Simulation summary

Crystal, Space group, Method, Result
ZnMg4CdSe6, P3m1, r2SCAN+D4, cell volume V (Z = 1) 310.2 Å³
OCl2, I41/amd, HSE06+D3(BJ), unit-cell volume (Z = 8) 563.7 Å³
V3TiC4, Pmm2, PBEsol, unit cell volume 92.09 Å³; number of formula units Z 1
Mg2Cd2STe3, P3m1, AM05, cell volume V (8 atoms) 250.0 Å³
CuPdLa2Ge2, P-6m2, r2SCAN, unit-cell volume 136.1 Å³; number of atoms in the cell 6
half-Heusler PtScSb, F-43m, PET-OMAD-S (machine-learned potential), unit cell volume (12 atoms) 251.4 Å³
MgGa2SnN4, I-42m, r2SCAN, cell volume (16 atoms) 201.4 Å³; volume per atom 12.59 Å³
FePbO3, Pm-3m, PBEsol, cell volume V (Z = 1) 55.89 Å³
rock-salt PbSe, Fm-3m, LDA, conventional cell volume 223.5 Å³; number of formula units Z 4; volume per atom 27.93 Å³
Al4GeO8, C2/m, rigid-ion Morse (force field), conventional cell volume (26 atoms) 248.8 Å³
beta-PbLi, -, PBEsol, cell volume (2 atoms) 43.21 Å³
BiY4As2Te, P2/m, r2SCAN+rVV10, cell volume V (8 atoms) 216.7 Å³; volume per atom 27.09 Å³
BeGeN2, I-42d, r2SCAN+rVV10, conventional cell volume 146.4 Å³; number of formula units Z 4
Al4CuTi, Amm2, SevenNet-l3i5 (machine-learned potential), volume of the unit cell 182.4 Å³; number of formula units Z 2
CoPtNi2, P4mm, SevenNet-l3i5 (machine-learned potential), volume of the unit cell 49.31 Å³; number of formula units Z 1
Ti2PTe2, P-3c1, r2SCAN+rVV10, cell volume (70 atoms) 1592 Å³
Sc3InN4, C2/m, PET-OMat-S (machine-learned potential), volume of the conventional unit cell (16 atoms) 190.4 Å³
SnSrSi, C2/m, r2SCAN, cell volume V 340.8 Å³; number of formula units Z 4
β-cobalt metal, -, PBE, volume of the unit cell 43.41 Å³; number of atoms in the cell 4
Cu2BaSe2, I4/mmm, PBE, cell volume V (10 atoms) 218.4 Å³
CsI3, R-3m, vdW-DF3-opt1, volume of the conventional unit cell (hexagonal axes) 529.5 Å³; number of formula units Z 3; volume per atom 44.12 Å³
wurtzite silver monobromide, -, PBEsol, volume of the unit cell 115.6 Å³; number of atoms in the cell 4
AgSbH6, I4/mmm, PBEsol, cell volume V (16 atoms) 204.2 Å³
Zr2N2BrI, Pmm2, HSE06+D3(BJ), volume of the unit cell 131.2 Å³; number of formula units Z 1